{"compound": "BrFGa2La5Ni3Si3", "space_group": "R3m", "method": "r²SCAN+rVV10", "remark": "the magnetic order is undecided", "total magnetic moment per formula unit [μB]": 0.04}
{"compound": "CdI2-type FeI2", "method": "revTPSS", "remark": "in its own antiferromagnetic order", "total magnetic moment [μB/formula unit]": 0.00}
{"compound": "B19 IrW", "method": "r²SCAN", "magnetic moment [μB per formula unit]": 0.00}
{"compound": "Rh4Ru", "space_group": "R-3m", "method": "r²SCAN", "net moment [μB/formula unit]": 0.00}